We ran DFT-PBEsol on Mo2ZrCN2 in P3m1, no. 156 and found that its average DOS within approximately ±0.2 eV of the Fermi level is 0.489 states/eV per atom, its Hill shear modulus is 115.1 GPa, its Young's modulus E in the Hill approximation is 307.1 GPa, its single-crystal elastic constant C11 is 493.2 GPa, its single-crystal elastic constant C12 is 195.8 GPa and its single-crystal elastic constant C13 is 241.7 GPa.

When Pd in Fm-3m (at 8 GPa) is calculated with PBEsol+SOC, the average DOS within approximately ±0.2 eV of the Fermi level is 1.976 states/eV per atom and the average Fermi velocity is 3.054 10⁵ m/s.

We ran DFT-PBE on Cu3Au-type ScPt3 (uniaxial [001] strain of +3%) and found that its average DOS within approximately ±0.2 eV of the Fermi level is 0.682 states/eV per atom and its average Fermi velocity is 3.866 10⁵ m/s.

When rock-salt ScAs in Fm-3m is calculated with DFT-PBE, the average DOS within approximately ±0.2 eV of the Fermi level is 0.136 states/eV per atom, the Hill shear modulus is 54.24 GPa, the Young's modulus E in the Hill approximation is 134.5 GPa, the single-crystal elastic constant C11 is 193.7 GPa, the single-crystal elastic constant C12 is 32.38 GPa and the single-crystal elastic constant C44 is 41.38 GPa.

We ran r²SCAN+D4 on Be in P6_3/mmc, no. 194 and found that its average DOS within approximately ±0.2 eV of the Fermi level is 0.056 states/eV per atom.

When LuNi2Sn in Fm-3m, no. 225 (same cell size and shape as LuPd2Sn) is calculated with AM05, the average DOS within approximately ±0.2 eV of the Fermi level is 0.746 states/eV per atom, the average Fermi velocity is 3.755 10⁵ m/s and the largest single-site spin moment (m_max) is 0.000 μB.

When AlNbC2 in P3m1, no. 156 is calculated with DFT-PBEsol, the average DOS within approximately ±0.2 eV of the Fermi level is 0.186 states/eV per atom, the average Fermi velocity is 3.952 10⁵ m/s, the Hill shear modulus is 70.66 GPa, the Young's modulus E in the Hill approximation is 188.7 GPa, the single-crystal elastic constant C11 is 295.2 GPa and the single-crystal elastic constant C12 is 201.1 GPa.

We ran DFT (LDA) on LuHgSn in F-43m and found that its average DOS within approximately ±0.2 eV of the Fermi level is 0.598 states/eV per atom, its average Fermi velocity is 6.011 10⁵ m/s, its Hill shear modulus is 2.57 GPa, its Young's modulus E in the Hill approximation is 7.61 GPa, its single-crystal elastic constant C11 is 75.75 GPa and its single-crystal elastic constant C12 is 67.95 GPa.

When B2 AuZn (under biaxial strain of -0.8% in the (001) plane) is calculated with DFT (LDA), the average DOS within approximately ±0.2 eV of the Fermi level is 0.231 states/eV per atom and the average Fermi velocity is 14.87 10⁵ m/s.

We ran optB86b-vdW on Co2P in Fm-3m, no. 225 and found that its average DOS within approximately ±0.2 eV of the Fermi level is 0.526 states/eV per atom, its average Fermi velocity is 4.861 10⁵ m/s, its Hill shear modulus is 114.4 GPa, its Young's modulus E in the Hill approximation is 294.8 GPa, its single-crystal elastic constant C11 is 439.4 GPa and its single-crystal elastic constant C12 is 128.5 GPa.

When Ti2NbCN2 in I4/mmm, no. 139 is calculated with DFT-PBE, the average DOS within approximately ±0.2 eV of the Fermi level is 0.347 states/eV per atom.

When hcp Pb in P6_3/mmc, no. 194 is calculated with DFT (LDA), the average DOS within approximately ±0.2 eV of the Fermi level is 0.528 states/eV per atom.

When LaB6 in Pm-3m, no. 221 is calculated with WC, the average DOS within approximately ±0.2 eV of the Fermi level is 0.134 states/eV per atom.

When RhCuAl4 in I422, no. 97 is calculated with DFT-r2SCAN (remark: doubtful), the average DOS within approximately ±0.2 eV of the Fermi level is 0.331 states/eV per atom.

When NbTa in Pm-3m (on the lattice of NbW) is calculated with DFT (LDA), the average DOS within approximately ±0.2 eV of the Fermi level is 1.320 states/eV per atom, the average Fermi velocity is 5.890 10⁵ m/s, the ħω_p (directional average) is 10.06 eV and the direction-averaged ρλ is 3.674 10⁻¹⁶ Ω m².

We ran WC on TiAg2Al in P4mm, no. 99 (same cell size and shape as TiCu2Al) and found that its average DOS within approximately ±0.2 eV of the Fermi level is 0.573 states/eV per atom and its average Fermi velocity is 4.192 10⁵ m/s.

When NbRuAl2 in I-4m2, no. 119 is calculated with DFT-PBEsol, the average DOS within approximately ±0.2 eV of the Fermi level is 0.538 states/eV per atom, the average Fermi velocity is 3.694 10⁵ m/s, the Hill shear modulus is 55.44 GPa, the Young's modulus E in the Hill approximation is 150.9 GPa, the single-crystal elastic constant C11 is 234.1 GPa and the single-crystal elastic constant C12 is 154.1 GPa.

When AgAuSn in R3m is calculated with DFT-r2SCAN, the average DOS within approximately ±0.2 eV of the Fermi level is 0.309 states/eV per atom and the average Fermi velocity is 9.445 10⁵ m/s.

We ran DFT-PBE on Na2PbO2 in I4/mmm and found that its average DOS within approximately ±0.2 eV of the Fermi level is 0.335 states/eV per atom.

When CaCu2Si2 in I4/mmm, no. 139 is calculated with DFT-PBE, the average DOS within approximately ±0.2 eV of the Fermi level is 0.310 states/eV per atom.

We ran DFT-PBE on LaPd2Ga2 in I4/mmm and found that its average DOS within approximately ±0.2 eV of the Fermi level is 0.784 states/eV per atom.

When Pt2CuAl in P4/mmm is calculated with optB88-vdW, the average DOS within approximately ±0.2 eV of the Fermi level is 0.186 states/eV per atom and the average Fermi velocity is 6.256 10⁵ m/s.

When NiAs-type ScTe (uniaxial [0001] strain of -1.2%) is calculated with DFT-r2SCAN, the average DOS within approximately ±0.2 eV of the Fermi level is 0.695 states/eV per atom, the average Fermi velocity is 3.661 10⁵ m/s, the ħω_p (directional average) is 3.069 eV, the intraband plasma energy for polarisation parallel to the basal plane is 2.462 eV, the unscreened plasma frequency along c is 4.017 eV and the direction-averaged ρλ is 20.70 10⁻¹⁶ Ω m².

We ran DFT-PBE on Nb2CAs in P6_3/mmc, no. 194 (same cell size and shape as Nb2CSn) and found that its average DOS within approximately ±0.2 eV of the Fermi level is 0.630 states/eV per atom.